Computed values

tetragonal HoZnIn₅ in P4/mmm, #123 by r2SCAN+rVV10 => conventional cell volume 165.5 Å³, number of formula units Z 1